{"compound": "LaPtI", "space_group": "P4/nmm", "method": "DFT-PBE", "net magnetic moment [μB/formula unit]": 0.00}
{"compound": "Ba3IrO6", "space_group": "No. 225", "method": "PBEsol+SOC", "remark": "other calculations of this phase find no net moment", "net magnetic moment per formula unit [μB]": 1.92}
{"compound": "Pd5Au4Sn", "space_group": "No. 65", "method": "DFT-r2SCAN", "total magnetic moment [μB per formula unit]": 0.00}
{"compound": "LaCuMnGe2", "space_group": "No. 119", "method": "PBEsol+SOC", "net magnetic moment [μB/formula unit]": 3.38}
{"compound": "V4Si", "space_group": "No. 115", "method": "DFT-r2SCAN", "remark": "the magnetic order is undecided", "total spin moment [μB per formula unit]": 0.51}
{"compound": "SrZr2N3", "space_group": "No. 164", "method": "r2SCAN+rVV10", "total spin moment [μB per formula unit]": 0.00}
{"compound": "AlC2O3", "space_group": "No. 12", "method": "r2SCAN+rVV10", "net moment [μB per formula unit]": 0.00}
{"compound": "NbFeP", "space_group": "No. 11", "method": "DFT-r2SCAN", "magnetic moment [μB/formula unit]": 0.00}
{"compound": "VSiO3(PO4)", "space_group": "P1", "method": "r2SCAN+U", "magnetic moment [μB per formula unit]": 0.00}
{"compound": "LiCu4Sn", "space_group": "F-43m", "method": "DFT-r2SCAN", "magnetic moment [μB/formula unit]": 0.00}
{"compound": "Pb2CdF6", "space_group": "No. 164", "method": "DFT-r2SCAN", "magnetic moment [μB per formula unit]": 0.00}
{"compound": "CrUOSe2", "space_group": "No. 12", "method": "DFT-r2SCAN", "magnetic moment per formula unit [μB]": 6.0}
{"compound": "TiNi8Ga3", "space_group": "Pmma", "method": "DFT-r2SCAN", "total magnetic moment per formula unit [μB]": 0.00}
{"compound": "Fe4CoPd6Pt7", "space_group": "No. 38", "method": "DFT-r2SCAN", "total spin moment [μB per formula unit]": 20.64}
{"compound": "CaRu2B2", "space_group": "No. 139", "method": "DFT-PBEsol", "total magnetic moment per formula unit [μB]": 0.00}
{"compound": "Ir2CoZn", "space_group": "No. 99", "method": "DFT-PBEsol", "remark": "another spin order may be lower", "total spin moment [μB/formula unit]": 1.01}
{"compound": "LiMnAu6", "space_group": "No. 225", "method": "DFT-r2SCAN", "total spin moment per formula unit [μB]": 0.00}
{"compound": "BaAl2Si2", "space_group": "I4/mmm", "method": "DFT-PBEsol", "magnetic moment [μB/formula unit]": 0.00}
{"compound": "MnTcI6", "space_group": "No. 146", "method": "r2SCAN+U+rVV10", "net moment [μB/formula unit]": 0.00}
{"compound": "iron selenide", "space_group": "No. 166", "method": "DFT (LDA)", "total spin moment per formula unit [μB]": 0.00}
{"compound": "TlBi(CO3)2", "space_group": "P21", "method": "rev-vdW-DF2", "net magnetic moment [μB/formula unit]": 0.00}
{"compound": "Mg2Ge2AsP3", "space_group": "No. 5", "method": "DFT-HSE06", "net magnetic moment [μB per formula unit]": 0.00}
{"compound": "Co3Cu3Sn2", "space_group": "No. 166", "method": "optB88-vdW", "remark": "another spin order may be lower", "total magnetic moment [μB per formula unit]": 3.45}
{"compound": "Mg3MnO4", "space_group": "No. 31", "method": "r2SCAN+rVV10", "net moment per formula unit [μB]": 0.00}